DFT results

r²SCAN predicts that SrO2 (strontium dioxide) (#63) (-2% uniaxial strain along [100]) has a static permittivity of 7.
r²SCAN predicts that intermetallic MnCo8 (#139) has a largest atomic moment of 3.47 μB, a magnetisation of 2.09 T, a size of the spin polarisation at Fermi level of 52 % and a lead of parallel spins over the best other order of 89.2 meV per magnetic atom.
MS-PBEl predicts that Ga3NP2 (Imm2) (+1.6% biaxial strain in the (001) plane, other dimensions held) has an energy relative to the unstrained cell of 6.415 meV/atom and a mean in-plane stress, positive in tension of 3.102 GPa.
Boltzmann equation in PET-MAD, on a structure that the potential relaxed and DFT didn't gives cesium strontium bismuth oxide (CsSrBiO3) (#198) (temperature: 300) a mean width of the phonons, as a share of their frequency, at 300 K by the Boltzmann equation in a learned potential of 10.00 %.
HSE06 + spin-orbit coupling gives holes in BaMgH4 (Cmcm) a highest power factor over relaxation time (300 K) of 3.0 ×10¹⁰ W/(m K² s), a highest power factor over relaxation time (600 K) of 8.3 ×10¹⁰ W/(m K² s) and a highest power factor over relaxation time (900 K) of 15 ×10¹⁰ W/(m K² s).
r²SCAN shifted to the HSE06 gap predicts that TmWO4Br (#2) has a refractive index at long wavelengths of 1.96, an electronic permittivity of 3.85, a refractive index at 589 nm of 2.01, a birefringence at long wavelengths of 0.096, a birefringence at 589 nm of 0.105 and a Abbe number of 31.
HSE06 gives interstitial H in Sc2TeO6 (P42/mnm) a transition level above valence band (+1/-1) of 3.04 eV and a transition level below conduction band (+1/-1) of 1.31 eV.
r²SCAN gives rhodium vanadium oxide (Rh2VO6) (#136) (remark: the magnetic order is undecided) a net moment of 0.1 μB per atom.
r²SCAN gives intermetallic La4InSn3 (#25) a sizes of spin moments (with spin-orbit coupling, La) of 0.14 μB.
r²SCAN+rVV10 predicts that C4H3CuI2N2 (#14) has a mean Bader charge (Cu) of 0.63 e, a mean Bader charge (C) of 0.48 e, a mean Bader charge (N) of -1.28 e, a mean Bader charge (H) of 0.12 e and a mean Bader charge (I) of -0.17 e.
rVV10 predicts that Hf2SnSe6 (R-3) has a density of states within about 0.2 eV of the Fermi level of 0.229 states/eV per atom.
r²SCAN gives Ag2LiAsSe4 (I-4) a calculated smallest direct gap of 0.724 eV.
r²SCAN+rVV10 predicts that amorphous Sn10Te90 (remark: a learned potential made the glass; its conductivities tend to be high) has a Cahill-Pohl minimum thermal conductivity at 300 K of 0.22 W/(m K), a Cahill-Pohl minimum thermal conductivity at high temperature of 0.22 W/(m K), a longitudinal speed of sound of 2.16 km/s and a transverse speed of sound of 1.11 km/s.
TASK predicts that tantalum niobium cobalt silicide (TaNbCo2Si2) (#115) (+1.5% biaxial strain in the (001) plane) has a calculated smallest direct gap of 1.703 eV.
r²SCAN+rVV10 gives SnGeS2 (Pmc21) an exfoliation energy of 32.6 meV/Å², an exfoliation energy of 137 meV/atom and a layer step in vacuum level of 0.44 eV.
PET-OMAD-S (machine-learned potential) predicts that Mg2Ge3 (Pnnm) has a volume of 20 Å³ per atom.
r²SCAN gives Ba2SrGa2Si2 (Immm) a resistivity times mean free path along worst axis of 435 ×10⁻¹⁶ Ω m².
r²SCAN+rVV10 predicts that Ba6AuN (P-31m) has a states at the Fermi level per eV per atom of its element (Ba 5d) of 1.03, a states at the Fermi level per eV per atom of its element (Au 5d) of 0.049 and a states at the Fermi level per eV per atom of its element (N 2p) of 0.29.
r²SCAN+rVV10 gives AgGaTeS (#9) a field gradient Vzz (Te) of -31.2 ×10²¹ V/m², a field gradient's asymmetry (Te) of 0.67, a field gradient Vzz (S) of 7.33 ×10²¹ V/m², a field gradient's asymmetry (S) of 1, a quadrupole coupling size (S) of 12.3 MHz and a highest NQR line (S) of 7.10 MHz.
r²SCAN+U predicts that Ca5FeO6 (C2/m) has an electrons per atom (filled shells, Fe 3d) of 6.2, a band centre from the valence band top (filled shells, Fe 3d) of -3.38 eV, an electrons per atom (filled shells, O 2p) of 5.4 and a band centre from the valence band top (filled shells, O 2p) of -2.42 eV.
HSE06 gives magnesium gallium tin nitride (MgGa2SnN4) (#121) a calculated least direct gap of 2.40 eV and a calculated band gap with spin-orbit coupling of 2.40 eV.
r²SCAN predicts that intermetallic Y2InPb3 (#65) has a plasma frequency of 4.65 eV, a rms Fermi velocity of 7.06 ×10⁵ m/s, a resistivity times mean free path of 17.4 ×10⁻¹⁶ Ω m², a lowest plasma frequency of 4.43 eV, a highest plasma frequency of 4.84 eV and a resistivity times mean free path along best axis of 16.5 ×10⁻¹⁶ Ω m².
r²SCAN predicts that chromium tin germanide (Cr2SnGe) (#139) has a calculated band gap of 0.0 eV.
r²SCAN+rVV10 predicts that P2/c MgWO4(110) on P42/nmc HfO2(100) has a work of separation of 2.44 J/m², a shortest distance across of 2.01 Å and an interface dipole of 0.620 eV.
r²SCAN gives FeP4 (iron tetraphosphide) (#15) an energy of formation of -0.4 eV per atom.
r²SCAN+rVV10 predicts that Rb3NaTh2S6 (C2/m) has an electron density of states mass of 1.9 m_e, an effective density of conduction states at 300 K of 6.7e+19 per cm³, a distance to the next conduction band of 0.18 eV, a hole mass of 3.4 m_e, a hole density of states mass of 10 m_e and an effective density of valence states at 300 K of 8.4e+20 per cm³.
GGA-PBEsol predicts that a (10-10)-oriented slab of intermetallic CaHgSn (about 8 Å thick) has a density of states within about 0.2 eV of the Fermi level of 0.642 states/eV per atom.
r²SCAN+rVV10 gives YSc2Rh3Ni3In3 (#44) (remark: doubtful: it includes the strain energy of another functional's geometry) an energy of formation of -0.6 eV per atom.
r²SCAN gives In2AlAsSe3 (#8) (remark: signs depend on the cell's orientation) a second-harmonic coefficient (d32) of 54.2 pm/V, a second-harmonic coefficient (d11) of -44.4 pm/V, a second-harmonic coefficient (d31) of -24.6 pm/V, a second-harmonic coefficient (d13) of 23.1 pm/V, a second-harmonic coefficient (d33) of 14.4 pm/V and a second-harmonic coefficient (d12) of 4.98 pm/V.
HSE06 gives Bi on Si's site next to C on Si's site in diamond cubic Si (Fd-3m) (remark: shallow levels aren't counted) a highest stable charge of 1 e and a lowest stable charge of -1 e.
LAK predicts that Ag2CO3 (silver(I) carbonate) (#11) (+0.75% uniaxial strain along [100]) (remark: doubtful) has a hole mass (harmonic mean over directions) of 1.279 m_e.
r²SCAN predicts that intermetallic ZrTi2Bi (#63) has a volume of 21 Å³ per atom.